First-principles data

* Cu2NiMn3O8 in #166, (01-12)-oriented surface, 2 O termination above NiMn, from the bulk band edges: r2SCAN meta-GGA E_vac − E_CBM 5.00 eV
* cobalt(II) fluorosulfate in #147: r2SCAN+U+rVV10 Bader partial charge averaged over Co sites 1.55 e, Bader partial charge averaged over S sites 4.11 e, Bader partial charge averaged over O sites -1.39 e, Bader partial charge averaged over F sites -0.72 e
* Mg24CdZn7S32 in P-43m: r2SCANh net magnetization 0.00 μB per atom
* Al7As2Sb5 in #160, +2% uniaxial deformation along [11-20]: HSE06 hybrid DFT average lateral strain -0.483 %
* GaTi3VSe8 in R3m: r2SCAN meta-GGA modulus of elasticity in shear 35.0 GPa, Young's modulus of elasticity 87.3 GPa, Poisson's ratio 0.25, calculated density 5.23 g/cm³, bulk modulus under hydrostatic loading 57.5 GPa, elastic anisotropy index Aᵁ 0.20
* niobium in #70: PBEsol+DMFT largest paramagnetic-state d-shell local moment at long times 0.112 μB, maximum short-time (τ = 0) d-shell moment 1.740 μB, quasiparticle mass renormalisation 1.118
* CsHg2Cl5 in #11: r2SCAN+rVV10 modulus of elasticity in shear 7 GPa, Young's modulus of elasticity 19 GPa
* Cs4TlBr5 in #79: r2SCAN+rVV10 V/N 44.7 A^3/atom
* gadolinium scandate in #167: r2SCAN meta-GGA E_above_hull 76 meV per atom, atomisation energy per atom 7.04 eV per atom, calculated density 6.58 g/cm³ [experiment: GdScO3 (perovskite, Pnma): density 6.638 g/cm³ (from unit-cell volume)]
* Cs2RbGaOS2 in #14: r2SCAN meta-GGA calculated density 3.84 g/cm³, energy relative to competing phases 5 meV per atom, atomisation energy per atom 3.46 eV per atom
* zinc borate phosphate in #8, (11-1)-oriented surface, Zn termination above O and Zn and, on the other side, B termination above O: r2SCAN meta-GGA average surface formation energy 1.25 J/m2, average isotropic surface stress (positive = tensile) -0.1 N/m
* ZrCoB4 in Pbam: r2SCAN meta-GGA electric field gradient (EFG) V_zz at zirconium nuclei 1.21 ×10²¹ V/m², asymmetry parameter of the electric field gradient at Zr 0.92, magnitude of C_Q(Zr) 5.14 MHz, highest nuclear quadrupole resonance frequency of zirconium 1.38 MHz, electric field gradient (EFG) V_zz at cobalt nuclei 3.75 ×10²¹ V/m², asymmetry parameter of the electric field gradient at Co 0.76
* Ni8CuB2 in #12: r2SCAN meta-GGA per-atom electron population of the occupied Ni(3d) states 8.8, normalized first moment of the occupied Ni 3d projected density of states about E_F -1.93 eV, per-atom electron population of the occupied Cu(3d) states 9.7, normalized first moment of the occupied Cu 3d projected density of states about E_F -2.93 eV, per-atom electron population of the occupied B(2p) states 2.8, normalized first moment of the occupied B 2p projected density of states about E_F -4.74 eV
* monoclinic zirconia in #14, Mg_Zr-Ca_Zr associate: HSE06 hybrid DFT (remark: the host may rearrange around Ca_Zr–Mg_Zr(-2)) spin magnetic moment in the -2 charge state 0 μB
* Cs2Pb(CO3)2 in #166: r2SCAN shifted to the HSE06 gap refractive index in the long-wavelength limit 1.73, optical permittivity ε_opt 3.01, refractive index at a wavelength of 589 nm 1.76, long-wavelength refractive-index anisotropy 0.152, birefringence (λ = 589 nm) 0.165, Abbe number (ν_d) 40
* Sc2NiTl in #123: r2SCAN meta-GGA calculated density 7.626 g/cm³, mean nearest-neighbour (NN) spacing 2.848 Å, lattice constant a 3.261 Å, c-axis lattice parameter 7.229 Å, average of the 12 shortest interatomic distances from the Tl site 3.167 Å
* ordered inverse spinel zinc orthotitanate, Ti_Zn center, 4a position (0, 0.24, 0), optimal growth conditions for forming this defect: r2SCAN with HSE06 band edges (remark: further charges may be stable) defect formation energy at the valence band maximum (q = +2) -6.07 eV, defect formation energy at the valence band maximum (q = +1) -2.83 eV
* InBi/4H-SiC(0001): r2SCAN meta-GGA interfacial energy σ 2.01 J/m2
* Ag5Au6Sn in #71: r2SCAN meta-GGA PDOS(E_F) of silver 4d orbitals per eV per atom of Ag 0.047, PDOS(E_F) of gold 5d orbitals per eV per atom of Au 0.086, PDOS(E_F) of tin 5s orbitals per eV per atom of Sn 0.10, PDOS(E_F) of tin 5p orbitals per eV per atom of Sn 0.60
* GeSi2Se6 in #15: r2SCAN meta-GGA enthalpy of formation -0.39 eV per atom
* Ba2AmWO6 in C2/m: r2SCAN+U electron effective mass along [010] 1.4 m_e, electron m* (∥ a) 1.5 m_e, out-of-plane (⊥ ab) electron effective mass m* 15 m_e
* TiW in #74: PET-OMat-S (machine-learned potential) enthalpy of formation -0.02 eV per atom
* Zr3RuAl3Si2 in #189: r2SCAN meta-GGA absorption cross section per unit volume of a small sphere in water from 400 to 700 nm 10 μm²/μm³, absorption cross section per unit volume of a small sphere in water from 700 to 1350 nm 4.6 μm²/μm³
* CsCl-type CaTl in Pm-3m: r2SCAN meta-GGA PDOS(E_F) of calcium 3d orbitals per eV per atom of Ca 0.30, PDOS(E_F) of thallium 6s orbitals per eV per atom of Tl 0.044, PDOS(E_F) of thallium 6p orbitals per eV per atom of Tl 0.51
* glassy SnO2-In2O3-SiO2 (29.3 mol% SiO2 and 22 mol% In2O3, balance SnO2): r2SCAN with HSE06's shift (remark: a learned potential made the glass) refractive index (633 nm) 1.951
* Cd7Se5Te2 in R3m, neutral Cd vacancy (site 7 of 7), 42-atom cell: SCAN+rVV10 computed largest energy gap near the Fermi level 0.434 eV, computed highest occupied to lowest unoccupied eigenvalue gap 0.000 eV
* MgVO2 in #166: r2SCAN+U calculated density 4.61 g/cm³, energy relative to competing phases -1 meV per atom
* CsSrUBr6 in #163: r2SCAN+U shifted to the HSE06 gap refractive index in the long-wavelength limit 1.67, optical permittivity ε_opt 2.78, refractive index at a wavelength of 589 nm 1.70, long-wavelength refractive-index anisotropy 0.013, birefringence (λ = 589 nm) 0.015, Abbe number (ν_d) 23
* ZnSnP4O12 in C2/c: r2SCAN meta-GGA V/N 13.6 A^3/atom
* MgNbVO6 in #102: HSE06 hybrid DFT computed band gap 2.24 eV
* C14H10Br2CuN4 in #14: r2SCAN+rVV10 d_NN(C–H) 1.08 Å, minimum N–N interatomic distance 1.32 Å, minimum C–C interatomic distance 1.38 Å, d_NN(Cu–N) 1.99 Å, d_NN(Cu–Br) 2.43 Å
* Cs2SbSnH in #2, neutral Sb_i center, 30-atom simulation cell: DSH computed highest occupied to lowest unoccupied eigenvalue gap 0.780 eV, total spin moment per cell 1 μB, largest local spin magnetic moment μ_spin 0.205 μB